1. BaMgSnTe3 (P21/m): r2SCAN+rVV10 B/G 1.44, longitudinal sound velocity vL 2.85 km s⁻¹, transverse speed of sound 1.71 km s⁻¹, vm 1.89 km s⁻¹, Debye characteristic temperature 170 K, lower limit of lattice thermal conductivity 0.32 W m-1 K-1